First-principles data

Q: What does PBEsol give for ScBiIn₂O₆ (P3̄m1)?
A: The cell volume is 140.0 Å³ and the number of formula units Z is 1.

Q: What does r²SCAN give for Na₂LaBiSe₄ (P2/m)?
A: The cell volume (Z = 1) is 222.1 Å³.

Task: estimate the r2SCANh result for NaTlO₂ (R3̄m).
Answer: cell volume V (hexagonal axes, 12 atoms) 159.4 Å³ and volume per atom 13.28 Å³

Q: What does r²SCAN give for NaGdIn2Br6 (C2)?
A: The conventional cell volume (Z = 2) is 764.4 Å³.